Crystal	Space group	System	Theory	Result
In₂CO	I4̄2d	-	r2SCAN	lowest Γ-point phonon frequency excluding acoustic modes (imaginary reported as negative) 101.3 1/cm
C9H7P3	P-1	+2% biaxial strain in the (001) plane, other dimensions held	rVV10	calculated direct band gap 1.125 eV
Mn(BH₄)₂	P4̄n2	-	r2SCAN	magnitude of the B quadrupole coupling constant 0.398 MHz; highest ν_NQR(B) 0.199 MHz
MgB12C2	C2/c	-	r2SCAN	elastic tensor component C46 -9.6 GPa